According to MACE-MPA-0 (machine-learned potential), Al3InPAsSb2 (Cm) has a conventional cell volume of 431.1 Å³, a number of formula units Z of 2 and a volume per atom of 26.94 Å³.
At the DFT (r2SCAN) level, CeMg3 (Fm-3m) shows a unit cell volume (Z = 4) of 409.8 Å³.
At the r²SCAN+rVV10 level, Rb4AgAuAs2 (C2/m) shows a volume of the conventional unit cell of 508.6 Å³ and a number of atoms in the cell of 16.
At the r²SCAN+rVV10 level, Ta2Nb4GaAl3 (P2_1) shows a unit cell volume of 333.0 Å³, a number of formula units Z of 2 and a volume per atom of 16.65 Å³.
According to DFT (LDA), In3Al2P2As3 (R3m) has a volume of the unit cell (hexagonal axes, 30 atoms) of 738.3 Å³.
At the PET-OMat-S (machine-learned potential) level, Hf5MoCo4 (P4/mmm) shows a volume of the conventional unit cell of 162.3 Å³ and a number of atoms in the cell of 10.
According to MS2, rocksalt zirconium(III) nitride has a cell volume V of 95.27 Å³, a number of formula units Z of 4 and a volume per atom of 11.91 Å³.
At the PET-OMAD-S (machine-learned potential) level, Pt3Hg (Pm-3m) shows a conventional cell volume (4 atoms) of 63.99 Å³.